Formula, Space group, Functional, Remark, Magnetic moment per formula unit [μB]
AgPbSm, "P6₃mc, hexagonal", HSE06, other calculations of this phase find no net moment, 5.28
CoNi, "P4/nmm, tetragonal", revTPSS, -, 2.30
Gd₈IrLu₇O₂₄, "P1̄, triclinic", r2SCAN, the magnetic order is undecided, 0.00
α-PbO2-type GeO₂, "Pbcn, orthorhombic", SCAN, -, 0.00
Ag₂CaGeSe₄, "P4̄2m, tetragonal", r2SCAN, -, 0.00
ullmannite-type BiIrTe, -, r2SCAN+rVV10, -, 0.00
Br₂P₄S₃, "C2, monoclinic", r2SCAN+D4, -, 0.00
FeGa₂Se₄, "I4̄2m, tetragonal", PBEsol, other calculations of this phase find no net moment, 4.00
BBrN₂Sr₂, "R3̄m, rhombohedral", HSE06, -, 0.00
Li3MoCl6, Cm, r2SCAN+D4, -, 0.00
Cu₂Fe₅Pd, "Imm2, orthorhombic", PBEsol, another spin order may be lower, 12.95
zinc blende InN, -, r2SCAN+rVV10, -, 0.00
MoO₂, "Fm3̄m, cubic", r2SCAN+U, -, 2.00
Ni3ZnSi2, P6/mmm, r2SCAN, -, 0.00
BiCl₆Cu₂, "C2, monoclinic", r2SCAN+U+rVV10, -, 1.00
BeBr₃Cs, "P6₃/mmc, hexagonal", r2SCAN+rVV10, -, 0.00
CaCl₅Fe, "C2/c, monoclinic", PBEsol, not the ground state, 5.00
PSeTh, "P2₁/c, monoclinic", r2SCAN+rVV10, -, 0.00
TlHgSe, P21/c, r2SCAN, -, 0.00
B₄TaY, "P6/mmm, hexagonal", r2SCAN, -, 0.00
Pt₂Ra, "Fd3̄m, cubic", r2SCAN, -, 0.00
CoTcCl6, C2/c, r2SCAN+U, -, 0.00
Heusler GeMnNi₂, -, r2SCAN+rVV10, -, 4.3
Al₆Cr₆Mn, "Immm, orthorhombic", WC, doubtful; another spin order may be lower, 3.69